DFT results

| formula | symmetry | theory | net magnetization [μB/atom] |
|---|---|---|---|
| CuGeI3 | P6322 | r2SCAN+rVV10 | 0.00 |
| LiSnCl3 | R3c | HSEsol | 0.00 |
| AuCrS2 | R-3m | r2SCAN | 0.00 |
| CrReF7 | I4mm | r2SCAN+U | 0.00 |
| CsGeI2Br | Cm | r2SCAN+rVV10 | 0.00 |
| Mg2IrPt | Fm-3m | PBEsol | 0.00 |
| Na3TaS4 | I-42m | r2SCAN+rVV10 | 0.00 |
| InSeBr | R3m | HSE06+D3 | 0.00 |
| SrCu3O4 | P4/mmm | r2SCAN | 0.00 |
| Li2CaMgC4N2 | Cm | r2SCAN | 0.00 |
| La3In | P63/mmc | PBE | 0.00 |
| SrLuCuSe3 | Cmcm | r2SCAN | 0.00 |